TlCo$_2$Th (Pmma, no. 51) by r2SCAN -> net magnetic moment 0.00 μB per formula unit
Ga$_3$PdGd$_6$ (C2/m, no. 12) by r2SCAN -> net magnetic moment 48.8 μB per formula unit
Gd$_5$As$_2$O$_{10}$F (P1, no. 1) by r2SCAN -> net magnetic moment 0.00 μB per formula unit
Sn$_3$RuTc$_2$Pa$_3$ (P$\bar{6}$2m, no. 189) by r2SCAN -> net magnetic moment 0.00 μB per formula unit
TiTe (F$\bar{4}$3m, no. 216) by PBE (remark: another spin order may be lower) -> net magnetic moment 2.00 μB per formula unit
BiNb2S4 (R-3m) by r2SCAN+rVV10 -> net magnetic moment 0.00 μB per formula unit
InScBa$_3$N$_4$ (P$\bar{1}$, no. 2) by r2SCAN -> net magnetic moment 0.00 μB per formula unit
Cu$_4$PtNiCo (C2/c, no. 15) by r2SCAN (remark: another spin order may be lower) -> net magnetic moment 2.50 μB per formula unit